{"compound": "AgRbSeO4", "space_group": "P6_3, #173", "method": "hybrid DFT (HSE06)", "calculated Eg (direct) [eV]": 4.14, "calculated Eg^SOC [eV]": 3.78}
{"compound": "Rb2Np3O14Te2", "space_group": "P-1, #2", "method": "r²SCAN+U", "principal EFG component Vzz at the Rb site [×10²¹ V/m²]": 2.06, "Rb-site field-gradient asymmetry parameter": 0.46, "abs(CQ) for Rb [MHz]": 6.64, "Rb NQR frequency ν_NQR (highest line) [MHz]": 3.43, "principal EFG component Vzz at the Te site [×10²¹ V/m²]": -47.0, "Te-site field-gradient asymmetry parameter": 0.22}
{"compound": "Fd-3m YRh2 (110)/Fd-3m LuRh2 (110) interface, lattice match 3", "method": "r²SCAN+rVV10", "work of separation W_sep [J/m²]": 4.62, "shortest nearest-neighbour distance across the interface [Å]": 2.60, "Φ(YRh2) − Φ(LuRh2) [eV]": -0.123}
{"compound": "CaRuRh2Ga4", "space_group": "R-3m", "system": "99Ru Mössbauer spectrum", "method": "DFT (r2SCAN)", "Ru isomer shift relative to Ru metal [mm/s]": -0.67, "nuclear quadrupole coupling constant of ruthenium [mm/s]": -0.20, "principal EFG component Vzz at the Ru site [×10²¹ V/m²]": -2.64, "Ru-site field-gradient asymmetry parameter": 0.00}
{"compound": "PbMgC4N4S4", "space_group": "I-4, #82", "method": "DFT (r2SCAN)", "atomic volume [A^3/atom]": 20.3}
{"compound": "HfAg2Cl6", "system": "Pb(Ag) in a sheet, on 1 of 8 sublattice sites", "method": "DFT (LDA)", "remark": "doubtful", "cell spin magnetic moment [μ_B]": 0.468, "maximum local spin moment [μ_B]": 0.069}
{"compound": "Sb2OSe2", "space_group": "C2/m, #12", "method": "hybrid DFT (HSE06)", "electron density-of-states effective mass (HSE06) [m0]": 1.14, "HSE06 conduction-band complexity factor": 6.5, "minimum eigenvalue of the electron effective mass tensor at the HSE06 level [m0]": 0.11, "HSE06 conduction-band effective mass in the heavy-mass direction [m0]": 7.45, "minimum same-k energy spacing from the lowest conduction band to the next near the conduction band minimum in HSE06 [eV]": 0.61, "assured electron complexity factor (HSE06)": 6.5}
{"compound": "Ac2MgN2I2", "space_group": "I4/mmm", "method": "r²SCAN+rVV10", "electron effective mass in the ab plane [m0]": 0.66, "conduction-band effective mass along c [m0]": 0.37}
{"compound": "IrSc2O6", "space_group": "P4_2/mnm, #136", "system": "(110) facet, O termination above 2 O", "method": "DFT (r2SCAN)", "shift of the outer O atoms toward the vacuum, relative to the slab midplane [Å]": -0.10}
{"compound": "AgPt2PdCa4", "space_group": "R-3m, #166", "method": "DFT (r2SCAN)", "shortest Ca–Pd bond length [Å]": 2.98, "shortest Ca–Pt bond length [Å]": 3.01, "shortest Ca–Ag bond length [Å]": 3.07}
{"compound": "HoCo2Ge2", "space_group": "I4/mmm", "method": "DFT (r2SCAN)", "principal EFG component Vzz at the Co site [×10²¹ V/m²]": 2.13, "Co-site field-gradient asymmetry parameter": 0.92, "abs(CQ) for Co [MHz]": 21.7, "Co NQR frequency ν_NQR (highest line) [MHz]": 4.22, "principal EFG component Vzz at the Ge site [×10²¹ V/m²]": 7.66, "Ge-site field-gradient asymmetry parameter": 0.07}
{"compound": "CaZrN2", "space_group": "R-3m", "method": "DFT (r2SCAN)", "average frequency weighted by the Ca partial VDOS [1/cm]": 247, "average frequency weighted by the Zr partial VDOS [1/cm]": 199, "average frequency weighted by the N partial VDOS [1/cm]": 447}
{"compound": "Sr2MgH6", "space_group": "P-3m1", "system": "Na on Sr's site, in equilibrium with the phases into which the crystal would decompose", "method": "r²SCAN with HSE06 band edges", "defect formation energy at mid-gap [eV]": 1.03}
{"compound": "AlLa3", "space_group": "Pm-3m, #221", "method": "hybrid DFT (HSE06)", "remark": "doubtful", "mean Fermi velocity ⟨vF⟩ [10⁵ m/s]": 3.522}
{"compound": "beta-Mo2NdRbO8", "system": "F(O), Wyckoff 8d, x = 0.23, y = 0.41, z = 0.68", "method": "hybrid DFT (HSE06)", "remark": "4f levels left out", "(+/0) charge transition level above the VBM [eV]": 3.83, "donor ionization energy (+/0) [eV]": 1.30}
{"compound": "InGdO3", "space_group": "R-3c, #167", "method": "hybrid DFT (HSE06)", "lowest ω_opt(Γ) (< 0 if imaginary) [1/cm]": -159.3}
{"compound": "MgY2S3", "space_group": "P-3m1", "system": "neutral S vacancy (next to 3 Mg and 3 Y), 24-atom cell", "method": "hybrid DFT (HSE06)", "DOS near EF (about ±0.4 eV) [states/eV per atom]": 0.234}
{"compound": "CrInZn2S5", "space_group": "I4_122, #98", "method": "r²SCAN+rVV10", "atomic volume [A^3/atom]": 19.7}
{"compound": "Tl2SnAs2S6", "space_group": "P-3", "method": "r²SCAN+rVV10", "modulus of rigidity (G) [GPa]": 18.3, "modulus of elasticity [GPa]": 47.1, "Poisson ratio (ν)": 0.29, "crystal density [g/cm³]": 5.22, "bulk modulus (K) [GPa]": 33.2, "universal elastic anisotropy index": 1.2, "experimental value": "density = 5.24 g/cm³ (erniggliite, X-ray density)"}
{"compound": "Ca2Ba2P2O", "space_group": "I4/mmm, #139", "method": "r²SCAN+rVV10", "average frequency weighted by the Ba partial VDOS [1/cm]": 84, "average frequency weighted by the Ca partial VDOS [1/cm]": 197, "average frequency weighted by the P partial VDOS [1/cm]": 192, "average frequency weighted by the O partial VDOS [1/cm]": 336}
{"compound": "TlPF6", "space_group": "R-3m, #166", "method": "DFT (r2SCAN)", "convex hull distance ΔE_hull [meV/atom]": 0.0, "cohesive energy (E_coh) [eV/atom]": 4.05, "crystal density [g/cm³]": 4.85, "ΔEf with SOC [eV/atom]": -2.679, "experimental value": "TlPF6 (cubic, Fm-3m): density = 4.6 g/cm³"}
{"compound": "BeZn3Se4", "space_group": "I-42m, #121", "method": "DFT (r2SCAN)", "dν/dP of the highest-wavenumber mode [cm-1/GPa]": 11.4, "Grüneisen constant of the highest-frequency vibration": 1.68, "minimum phonon Gruneisen parameter with a low-frequency cutoff of 50 cm-1": -0.8, "bulk modulus [GPa]": 69}
{"compound": "Co6MoTa", "space_group": "P-6m2, #187", "method": "DFT (r2SCAN)", "atomic volume [A^3/atom]": 11.8}
{"compound": "glassy BN:H (51 at.% B, 32 at.% N and 17 at.% H, 2.584 g/cm3)", "method": "r²SCAN with HSE06's shift", "remark": "a learned potential made the glass; this method failed a lab check: refractive index", "index of refraction (n) for 633 nm light": 2.508}